Task: estimate the r2SCAN+rVV10 result for Cs2NaInBi2 in Ibam, #72.
Answer: field gradient Vzz (Bi) -51.8 ×10²¹ V/m², field gradient's asymmetry (Bi) 0.01, quadrupole coupling size (Bi) 529 MHz and highest NQR line (Bi) 88.1 MHz